Computed values

Compound  Space group  experimental value  Theory  Result
RuPS  P21/c  -  r2SCAN+rVV10  modulus of rigidity 121 GPa; Young's modulus 296 GPa
BaSr2Br6  P-31m  -  r2SCAN+rVV10  modulus of rigidity 6 GPa; Young's modulus 18 GPa
Sc-Ag-Zn-In compound Sc4Ag2ZnIn  R-3m  -  DFT (r2SCAN)  modulus of rigidity 33.3 GPa; Young's modulus 88.1 GPa; Poisson ratio 0.32; mass per unit volume 5.90 g cm⁻³; bulk modulus of elasticity 82.7 GPa; elastic anisotropy (universal index) 2.1
Tl4SnTe3  I4/mcm  density = 8.53 g/cm³ (tetragonal, directly measured)  r2SCAN+rVV10  modulus of rigidity 18.2 GPa; Young's modulus 46.3 GPa; Poisson ratio 0.27; mass per unit volume 8.63 g cm⁻³; bulk modulus of elasticity 33.6 GPa; elastic anisotropy (universal index) 0.12
Heusler Co2TaGa  -  -  DFT (r2SCAN)  modulus of rigidity 106 GPa; Young's modulus 275 GPa
Ca2Pt7AlSi3  I-4m2  -  DFT (r2SCAN)  modulus of rigidity 57.5 GPa; Young's modulus 154 GPa; Poisson ratio 0.34; mass per unit volume 11.6 g cm⁻³; bulk modulus of elasticity 157 GPa; elastic anisotropy (universal index) 0.11
fluorite-type holmium dihydride  -  density = 8.04 g/cm³ (fluorite)  DFT (r2SCAN)  modulus of rigidity 61.1 GPa; Young's modulus 150 GPa; Poisson ratio 0.23; mass per unit volume 8.17 g cm⁻³; bulk modulus of elasticity 91.1 GPa; elastic anisotropy (universal index) 0.53
yttrium copper phosphide (YCu3P2)  P-3m1  -  DFT (r2SCAN)  modulus of rigidity 28 GPa; Young's modulus 78 GPa